Crystal; Symmetry; Functional; Result
ZrVS4; Cm; r²SCAN+D3(BJ); "conventional cell volume 235.4 Å³; number of formula units Z 2"
MgNi6Si6; P6/mmm; r2SCAN; conventional cell volume (13 atoms) 155.1 Å³
BaCaSn2O6; P4/mmm; PBE; "cell volume 140.0 Å³; number of formula units Z 1"
Pt2Ga3; P-3m1; PBEsol; "volume of the conventional unit cell 81.72 Å³; number of formula units Z 1"